DFT results

With r2SCAN, we obtain for the La-Ru-Pd compound La2RuPd [Amm2] an energy above the convex hull of 28 meV atom⁻¹, an atomization energy per atom of 5.08 eV per atom, a density of states at the Fermi energy of 0.43 per eV per atom, an unrenormalised electronic heat capacity coefficient of 4.08 mJ/(mol K²) and a calculated density of 8.25 g/cc. Calculations on the Sr-Ag-In compound Sr6AgIn5 [Cmmm] with r2SCAN yield an energy above the convex hull of 33 meV atom⁻¹, an atomization energy per atom of 2.62 eV per atom, a density of states at the Fermi energy of 0.62 per eV per atom, an unrenormalised electronic heat capacity coefficient of 17.5 mJ/(mol K²) and a calculated density of 5.09 g/cc.